Computed values

PBEsol+DMFT at 600 K with a fixed double counting predicts that Lu2Co3NiTl2 (Pmm2) (double counting: fixed, kelvin: 600) has a DMFT magnetic-ion character of the band-edge states (lesser of the two edge values, 0 if there is no gap or a broad band defines it) of 0.00 %. r²SCAN shifted to the HSE06 gap gives Cs$_4$KReO$_6$ (C2/m) a direct-transition absorption onset at α = 1 × 10⁴ cm⁻¹ of 3.89 eV, a calculated blueshift of the absorption onset from the bandgap of 0.34 eV, a direct-transition absorption onset at α = 10 × 10⁴ cm⁻¹ of 4.16 eV, an α$_{direct}$ at λ = 589 nm of 0.00 per μm and a limiting efficiency of a 0.5-micrometre-thick solar cell based on the direct absorption spectrum of 0.1 %.